OFR2 gives cubic AlTe (space group Fm-3m) a volume of 24.3 Å^3/atom.